First-principles data

Task: estimate the r²SCAN result for Zr5AgSn3 in P63/mcm.
Answer: ΔE_hull 13 meV per atom, crystal binding energy relative to isolated atoms 5.12 eV atom⁻¹, density of states at the Fermi energy 0.69 per eV per atom, bare linear specific-heat coefficient γb 14.58 mJ/(mol K²), theoretical density 7.81 g/cc and heat of formation with spin-orbit effects included -0.551 eV atom⁻¹

Q: What does PBEsol+DMFT give for Rh2NiSb in I4/mmm?
A: The electronic specific heat coefficient Cel/T is 17.704 mJ/(mol K²).